CsGdMnS₃ [Cmcm] | r²SCAN+rVV10 | computed minimum direct band gap 2.05 eV
Ca5Zn4Ga [P4/mmm] | r2SCAN | plasma frequency ωp 5.66 eV | Fermi-surface rms average of vF 7.16 ×10⁵ m/s | resistivity–mean free path product (ρλ) 11.7 ×10⁻¹⁶ Ω m² | minimum plasma frequency 5.27 eV | plasma frequency along the direction where it is highest 5.84 eV | figure of merit ρλ along the optimal transport axis 11.0 ×10⁻¹⁶ Ω m²
crystalline V₃Nb/ZrO₂ gate stack, with 7 O/nm² at the interface | r²SCAN with HSE06 band edges (remark: a learned potential made the glass; doubtful) | p-type barrier height 3.924 eV
La₂Ir₃Ga [R-3m], nickel at the iridium position, 1 in 12 | r2SCAN | cell length a 5.688 Å | unit-cell edge length c 12.25 Å | average distance from the impurity site to the 12 nearest atoms 2.953 Å | ΔV_atom/V_atom -0.694 %
Ca₂Ag₂In [Immm] | r2SCAN | mean Bader charge on calcium atoms 1.37 e | mean Bader charge on silver atoms -0.96 e | mean Bader charge on indium atoms -0.81 e
HfTi₅C₃ [C2/m] | r2SCAN | modulus of rigidity (G) 111 GPa | tensile modulus 278 GPa | Poisson's ratio ν 0.26 | density ρ 6.11 g cm⁻³ | bulk modulus 190 GPa | universal anisotropy index A^U 0.18
FeCo2Rh [I-4m2] | r2SCAN | electronic DOS in a window of about ±0.2 eV centered on the Fermi energy 0.703 states/eV per atom | mean Fermi velocity ⟨vF⟩ 3.944 10⁵ m/s | spin polarization near EF -58.44 % | largest local spin magnetic moment μ_spin 3.078 μ_B
Na₂LiAsSe₄ [I-4] | r²SCAN+rVV10 shifted to the HSE06 gap | computed optical absorption onset relative to Eg 0.39 eV | direct absorption edge (α = 10 μm⁻¹) 2.99 eV | linear absorption coefficient (direct transitions, 589 nm) 0.66 per μm | ideal solar conversion efficiency of a 0.5 micron thick PV cell without phonon-assisted absorption 16.0 %
Sr-åkermanite (Sr₂MgSi₂O₇), at 600 K | r2SCAN | lattice thermal conductivity 1.8 W m-1 K-1 | κL (isotopically pure) 1.8 W m-1 K-1 | lattice thermal conductivity κL for 100 nm grains 1.6 W m-1 K-1 | phonon thermal diffusivity 0.67 mm²/s | volumetric heat capacity at constant volume 2.67 MJ/(m³ K) | heat-capacity-weighted anharmonic linewidth-to-frequency ratio in percent 6.1
SrCaZn [P4/mmm] | r2SCAN | electronic density of states at the Fermi level N(EF) 0.76 per eV per atom
C₁₆H₂₈N₆O₁₈P₄Zn₂ [P-1] | r²SCAN+rVV10 | m*_DOS (electrons) 14 m₀ | 300 K effective density of conduction-band states NC 1.3e+21 per cm³ | E_CB2 − E_CB1 0.69 eV | valence band DOS mass 16 m₀ | Nv at 300 K 1.6e+21 per cm³ | energy separation between the two highest valence bands 0.21 eV
Zr3Rh3Ga [Cmcm] | r²SCAN with the coupling to phonons | linear specific heat coefficient at the r2SCAN level 15.71 mJ/(mol K²)